First-principles data

Fe3Ti4V (space group #123) by r²SCAN → energy above hull (E_hull) 14 meV atom⁻¹, cohesive energy Ec 4.84 eV atom⁻¹, total density of states (TDOS) at EF 0.53 per eV per atom, bare electronic specific heat coefficient γ 10.00 mJ/(mol K²), mass density 6.33 g/cm³